With OFR2, we obtain for the Ti-Cu-Zn-Al compound TiCuZnAl in F-43m a unit cell volume of 221.8 Å³ and a number of formula units Z of 4.

With PET-OMat-S (machine-learned potential), we obtain for the Ir-In compound IrIn in Pm-3m a unit cell volume (Z = 1) of 34.49 Å³.